First-principles data

Calculations on F_Se in CuGaSeS (I212121) with HSE06 yield a (+/-) charge transition level above the VBM of 1.10 eV and a (+/-) charge transition level below the CBM of 0.64 eV.
With r2SCAN, we obtain for Mg3Zr13 (Amm2) an average Bader volume per Mg atom of 8.4 Å3 and an average Bader volume per Zr atom of 26.6 Å3.